| formula | space group | theory | result |
|---|---|---|---|
| La-Os-Be compound LaOs2Be2 | I4/mmm | r²SCAN+rVV10 | cell volume 166.6 Å³; number of atoms in the cell 10 |
| strontium nickel tin germanide (Sr2Ni2SnGe3) | Cm | DFT (PBEsol) | cell volume 651.5 Å³; number of formula units Z 4 |
| Ba2SrTi3O9 | P-1 | HSE06 hybrid DFT | cell volume 550.8 Å³; number of atoms in the cell 30 |
| KNaTeBr6 | P312 | r²SCAN+D3(BJ)-ATM | cell volume 318.0 Å³; number of formula units Z 1; volume per atom 35.33 Å³ |
| Ti11Zn9Ga4 | Cmmm | r2SCAN meta-GGA | cell volume (48 atoms) 742.1 Å³ |
| vanadium molybdenum silicide (V3Mo3Si2) | R32 | DFT (PBEsol) | cell volume (hexagonal axes) 321.7 Å³; number of formula units Z 3 |
| La-Sc-Ni-Ga compound LaScNi2Ga2 | P-3m1 | DFT (PBEsol) | cell volume 106.8 Å³; number of formula units Z 1 |
| chromium vanadium oxide (Cr2VO5) | P2_1/c | r²SCAN+U | cell volume (64 atoms) 625.3 Å³ |
| samarium tantalum oxide (SmTaO4) | P2/c | r2SCAN meta-GGA | cell volume (Z = 2) 154.4 Å³ |
| La2CoO4 | I4/mmm | DFT (PBEsol) | cell volume (Z = 2) 179.7 Å³ |
| cubic BaZrO3 | Pm-3m | r2SCAN meta-GGA | cell volume 74.40 Å³; number of formula units Z 1 |
| sodium cerium fluoride (Na2CeF6) | P321 | r2SCAN meta-GGA | cell volume 112.3 Å³; number of formula units Z 1 |
| barium mercury oxide (Ba2HgO3) | C2/c | DFT (PBEsol) | cell volume 910.1 Å³; number of formula units Z 8; volume per atom 18.96 Å³ |
| chalcopyrite AgGaS2 | I-42d | DFT (PBEsol) | cell volume (16 atoms) 339.8 Å³ |
| TiNiCl6 | P-31m | rev-vdW-DF2 | cell volume 183.3 Å³; number of atoms in the cell 8 |
| Li2TeS3 | Cc | DFT (PBEsol) | cell volume 456.4 Å³; number of formula units Z 4; volume per atom 19.02 Å³ |
| Ru-Cu-Al compound RuCuAl2 | Fm-3m | MACE-MPA-0 (machine-learned potential) | cell volume (16 atoms) 209.0 Å³ |
| ScCoP | Pnma | r2SCAN meta-GGA | cell volume (12 atoms) 164.2 Å³ |
| silver manganese fluoride (AgMnF4) | P-1 | DFT (PBE) | cell volume (Z = 3) 282.4 Å³ |
| Mg3NBi | Pm-3m | PET-MAD-S 1.6 (machine-learned potential) | cell volume (Z = 1) 85.06 Å³ |
| Sc-Pd-Au-In compound Sc3Pd2AuIn3 | P-62m | r2SCAN meta-GGA | cell volume 177.2 Å³; number of atoms in the cell 9 |
| BaSO3 | P21/m | r2SCAN meta-GGA | cell volume (10 atoms) 163.7 Å³ |
| SnGeSi8 | Imm2 | HSE06 hybrid DFT | cell volume 431.1 Å³; number of formula units Z 2 |
| Sc5Sn3 | P63/mcm | HSE06 hybrid DFT | cell volume 372.8 Å³; number of formula units Z 2 |